{"formula": "Ca3AlAs3", "sg": "Pnma", "xc": "r2SCAN+rVV10", "unit cell volume (Z = 4) [Å³]": 679.8}